| Formula | Space group | Functional | Result |
|---|---|---|---|
| S3 Se4 Si1 Y8 | No. 166 | r²SCAN | Y 4d electron count per atom (filled states) 2.1; Si 3p electron count per atom (filled states) 3.2; occupied Si 3p band center relative to the Fermi level -2.32 eV; Se 4p electron count per atom (filled states) 4.7; occupied Se 4p band center relative to the Fermi level -4.89 eV; S 3p electron count per atom (filled states) 4.6 |
| Al2 Ca3 | No. 15 | r²SCAN | plasma frequency ωp 2.74 eV; Fermi velocity vF (rms) 3.85 ×10⁵ m/s; ρλ 27.3 ×10⁻¹⁶ Ω m²; minimum plasma frequency 2.50 eV; ωp,max 3.06 eV; figure of merit ρλ along the optimal transport axis 24.6 ×10⁻¹⁶ Ω m² |